Computed values

Crystal, Space group, Method, S_vib at 50 K [J/(mol K)], S_vib at 100 K [J/(mol K)], S_vib at 200 K [J/(mol K)], S_vib at 298 K [J/(mol K)], S_vib at 600 K [J/(mol K)], S_vib at 1000 K [J/(mol K)], measured
tetragonal intermetallic MnSn2, I4/mcm, r²SCAN, 19.5, 52.5, 97.8, 126.3, 177.6, 215.7, "standard entropy 130.9 J/(mol K) (tetragonal, 298 K)"
tetragonal intermetallic PdBi2, I4/mmm, r2SCAN+rVV10, 40.8, 83.7, 132.9, 162.3, 214.5, 252.6, -
La2IrIn8, P4/mmm, r²SCAN, 85, 217, 388, 494, 684, 824, -
tetragonal ZnAlBS4, I-4, r²SCAN, 10.5, 39.2, 101.5, 152.6, 260.4, 346.5, -
monoclinic Cu2InGaTe2Se2, C2, r2SCAN+rVV10, 51.2, 128.8, 244.0, 318.4, 455.2, 556.8, -
Cs2Rb3KI6, C2/m, r2SCAN+rVV10, 202, 380, 581, 698, 907, 1060, -
monoclinic scandium sulfide (Sc2S3), C2/c, r²SCAN, 7.0, 32.5, 88.5, 131.0, 213.0, 276.0, Sc2S3 (Fddd): standard entropy 29.5 cal/(mol K) (298 K)
hexagonal WMoTe3Se, P-6m2, r2SCAN+rVV10, 22.8, 71.4, 152.4, 207.0, 308.4, 384.0, -